Simulation summary

Rh7Tb4Sb6 in Im-3m was studied in r2SCAN, where its CIELAB lightness L* equals 76, its CIELAB a* equals 2, its CIELAB b* (+ yellow, − blue) equals 7 and its C*ab equals 7.

Within PBEsol+DMFT, AlCrLu2O6 in P4/mmm (remark: not the ground state) is found to have a largest local d moment surviving at long times in the paramagnet of 2.795 Bohr magnetons and a max. d-shell μ_inst of 2.960 Bohr magnetons.